Calculated properties

NiPdF4 (Cmmm) was studied in r²SCAN+U, where its magnetic moment equals 0.00 μB/formula unit.